1. PtPd3 intermetallic [Cmmm]: EAM (force field) unit cell volume 116.9 Å³, number of formula units Z 2
2. Pb2NCl [R-3m]: GGA-PBE unit cell volume (hexagonal axes) 276.9 Å³, number of formula units Z 3